Simulation summary

Fe$_3$AsH (R$\bar{3}$m) by r2SCAN meta-GGA -> volume of the unit cell (hexagonal axes) 637.2 Å³, number of atoms in the cell 60, volume per atom 10.62 Å³
SrCa3Cu4 (P3m1) by r2SCAN+rVV10 -> unit cell volume 217.7 Å³, number of formula units Z 1, volume per atom 27.21 Å³
KMn$_3$Fe$_2$O$_8$(OH)$_3$ (Cmc2$_1$) by r2SCAN+U -> volume of the conventional unit cell (Z = 4) 771.2 Å³, volume per atom 9.640 Å³
TiFe$_5$ (F$\bar{4}$3m) by EAM (force field) -> cell volume V (Z = 4) 306.9 Å³
Y$_2$In$_5$Sn (Pbam) by r2SCAN meta-GGA -> unit-cell volume (Z = 2) 397.4 Å³
Ni$_4$BC (P4/mmm) by HSE06 hybrid DFT -> cell volume (Z = 1) 54.06 Å³, volume per atom 9.010 Å³
Ba$_3$PbTa$_2$O$_9$ (P6$_3$/mmc) by MACE-MPA-0 (machine-learned potential) -> cell volume V 520.4 Å³, number of formula units Z 2, volume per atom 17.35 Å³
MgHgTe$_{10}$ (C2/m) by DFT (PBE) -> unit cell volume 837.5 Å³, number of formula units Z 2
Lu$_2$TaMoC$_4$ (R$\bar{3}$m) by r2SCAN meta-GGA -> unit cell volume (hexagonal axes) 291.4 Å³, number of formula units Z 3, volume per atom 12.14 Å³
AgVF$_4$ (I4$_1$md) by r2SCAN+rVV10 -> unit cell volume 329.3 Å³, number of formula units Z 4, volume per atom 13.72 Å³
HfZrW$_2$Ag$_2$ (Imma) by DFT (PBEsol) -> cell volume 423.1 Å³, number of formula units Z 4
RbLu$_4$In$_5$ (P4/mmm) by DFT (PBE) -> conventional cell volume (10 atoms) 281.6 Å³
1T-vanadium ditelluride (P$\bar{3}$m1) by PBE+D3(BJ) -> conventional cell volume (3 atoms) 70.27 Å³, volume per atom 23.42 Å³
Ta$_2$RuCN$_2$ (Cm) by DFT (PBE) -> volume of the conventional unit cell (Z = 2) 140.0 Å³
MgSiAsP (Cc) by r2SCAN meta-GGA -> conventional cell volume 353.1 Å³, number of formula units Z 4
AlTi$_7$N$_8$ (Fm$\bar{3}$m) by DFT (PBEsol) -> volume of the conventional unit cell (64 atoms) 588.2 Å³
HgPbZn$_2$Te$_4$ (C2/m) by PET-OMAD-S (machine-learned potential) -> cell volume V 417.8 Å³, number of atoms in the cell 16
Cu$_3$AsSe$_3$S (R3m) by PET-OMat-S (machine-learned potential) -> volume of the conventional unit cell (hexagonal axes, 24 atoms) 509.0 Å³
FrSbO3 (P-31c) by HSE06+D3 -> cell volume V (20 atoms) 410.4 Å³
Mg$_3$B$_4$ (R$\bar{3}$m) by rev-vdW-DF2 -> conventional cell volume (hexagonal axes, Z = 3) 236.9 Å³
cubic cesium calcium chloride by revTPSS -> unit cell volume (5 atoms) 160.5 Å³
RbKO$_2$ (C2/c) by r2SCAN meta-GGA -> volume of the unit cell 327.7 Å³, number of formula units Z 4
YScGaN$_3$ (P3m1) by PET-OMAD-S (machine-learned potential) -> cell volume (6 atoms) 69.43 Å³
K2CdCr2O8·2H2O (P-1) by r2SCAN meta-GGA -> cell volume V (19 atoms) 246.6 Å³